Simulation summary

PBEsol+D3(BJ) gives metacinnabar (mercuric sulfide) a volume of the unit cell of 201.8 Å³, a number of formula units Z of 4 and a volume per atom of 25.22 Å³.

MACE-MPA-0 (machine-learned potential) gives hexagonal Ga2Ti in No. 191 a cell volume of 45.88 Å³, a number of formula units Z of 1 and a volume per atom of 15.29 Å³.

HSE06 gives orthorhombic HfO3Zn in No. 38 a cell volume V of 170.6 Å³ and a number of atoms in the cell of 10.

r2SCAN+rVV10 predicts that hexagonal Mo3Se8W in No. 194 has a volume of the unit cell of 495.8 Å³ and a number of formula units Z of 2.

PBE0 gives orthorhombic strontium tetraborate in No. 31 a unit cell volume of 200.6 Å³, a number of atoms in the cell of 24 and a volume per atom of 8.360 Å³.

PBE predicts that WZ aluminum arsenide has a unit cell volume (Z = 2) of 94.19 Å³ and a volume per atom of 23.55 Å³.

PBEsol predicts that monoclinic HfO8Si2Sn in No. 12 has a unit cell volume (Z = 2) of 241.0 Å³.

PET-MAD-S 1.6 (machine-learned potential) gives trigonal Mo2Nb in No. 164 a unit cell volume of 49.39 Å³ and a number of atoms in the cell of 3.

r2SCAN+rVV10 gives LiTlS2 in I-42d a cell volume V of 373.0 Å³ and a number of atoms in the cell of 16.

r2SCAN predicts that Au3Al in Immm has a unit cell volume of 135.0 Å³ and a number of atoms in the cell of 8.

BLYP predicts that monoclinic AcCs2LaOS3 in No. 6 has a unit cell volume (8 atoms) of 271.7 Å³.

r2SCAN predicts that cubic SiTi3 in No. 225 has a volume of the conventional unit cell of 247.3 Å³ and a number of atoms in the cell of 16.

r2SCAN gives tetragonal Bi2MnTi4 in No. 140 a unit cell volume (Z = 4) of 560.6 Å³.

PBEsol predicts that orthorhombic GeIrNiSi in No. 26 has a cell volume (Z = 2) of 109.2 Å³.

r2SCAN predicts that LaGaSnO5 in Pbam has a conventional cell volume (Z = 4) of 416.3 Å³.

PBEsol gives monoclinic Ca2LiNaPSb in No. 6 a unit-cell volume of 324.5 Å³, a number of atoms in the cell of 12 and a volume per atom of 27.04 Å³.